First-principles data

According to r²SCAN with HSE06 band edges, the Vac_Ba defect in monoclinic barium magnesium disilicate (remark: further charges may be stable) has a zero-phonon line for electron capture in charge state -1 of 4.03 eV, a Franck–Condon relaxation energy on electron trapping by the -1 charge state of 1.33 eV, an average vibrational quantum for electron capture by a centre of charge -1 of 69 meV, a S (Huang–Rhys, lower bound) for e⁻ capture at q = -1 of 19.3, a classical ΔEb for nonradiative electron capture at charge -1 of 1.38 eV and a vertical emission energy for radiative electron capture by the -1 state of 2.71 eV.
At the r²SCAN with HSE06 band edges level, the Mn_Ga defect in chalcopyrite Ga₀.₅Al₀.₅N shows a zero-phonon line for hole capture in charge state -1 of 2.37 eV, a reorganisation energy λ for hole capture by a centre of charge -1 of 0.60 eV, a mean energy of the phonons coupled to hole capture by a centre of charge -1 of 72 meV, a lower bound on the HR factor for hole capture at charge -1 of 8.3 and a PL peak position for radiative hole capture by the -1 charge state of 1.78 eV.
At the r²SCAN with HSE06 band edges level, the F_Te defect in wurtzite beryllium telluride [P6₃mc, No. 186] shows a zero-phonon line for hole capture in charge state 0 of 1.79 eV, a reorganisation energy λ for hole capture by a centre of charge 0 of 0.44 eV, a mean energy of the phonons coupled to hole capture by a centre of charge 0 of 40 meV, a lower bound on the HR factor for hole capture at charge 0 of 11.2, a classical hole capture barrier from the configuration coordinate diagram (initial charge 0) of 1.01 eV and a PL peak position for radiative hole capture by the 0 charge state of 1.34 eV.
At the r²SCAN with HSE06 band edges level, Al vacancy in MgAl2O4 [Cmcm] shows a zero-phonon line for electron capture in charge state -2 of 4.18 eV, a Franck–Condon relaxation energy on electron trapping by the -2 charge state of 1.37 eV, an average vibrational quantum for electron capture by a centre of charge -2 of 76 meV, a S (Huang–Rhys, lower bound) for e⁻ capture at q = -2 of 18.0, a classical ΔEb for nonradiative electron capture at charge -2 of 1.44 eV and a vertical emission energy for radiative electron capture by the -2 state of 2.81 eV.
According to r²SCAN with HSE06 band edges, the Vac_O defect in Li₈TaNb₇O₂₄ [R3, No. 146] (at (0.02, 0.67, 0.22) on the 9b Wyckoff position) (remark: further charges may be stable) has a zero-phonon line for hole capture in charge state +1 of 3.99 eV, a reorganisation energy λ for hole capture by a centre of charge +1 of 0.53 eV, a mean energy of the phonons coupled to hole capture by a centre of charge +1 of 75 meV and a PL peak position for radiative hole capture by the +1 charge state of 3.45 eV.
According to r²SCAN+rVV10 with HSE06 band edges, the Cs_Tb defect in Cs₃Tb₂DyS₆ [C2/m, No. 12] (remark: further charges may be stable) has a zero-phonon line for electron capture in charge state -1 of 1.83 eV, a Franck–Condon relaxation energy on electron trapping by the -1 charge state of 0.51 eV, an average vibrational quantum for electron capture by a centre of charge -1 of 20 meV, a S (Huang–Rhys, lower bound) for e⁻ capture at q = -1 of 25.6, a classical ΔEb for nonradiative electron capture at charge -1 of 0.86 eV and a vertical emission energy for radiative electron capture by the -1 state of 1.32 eV.
At the r²SCAN+rVV10 with HSE06 band edges level, the Fᵢ defect in vanadium oxytrifluoride [P2₁/c, No. 14] shows a zero-phonon line for hole capture in charge state -1 of 3.11 eV and a classical hole capture barrier from the configuration coordinate diagram (initial charge -1) of 0.32 eV.
According to HSE06 hybrid DFT, a substitutional vanadium impurity at the Zn site in wurtzite zinc oxide (remark: further charges may be stable) has a zero-phonon line for hole capture in charge state +1 of 1.34 eV, a reorganisation energy λ for hole capture by a centre of charge +1 of 1.00 eV, a mean energy of the phonons coupled to hole capture by a centre of charge +1 of 74 meV, a lower bound on the HR factor for hole capture at charge +1 of 13.5 and a classical hole capture barrier from the configuration coordinate diagram (initial charge +1) of 0.03 eV.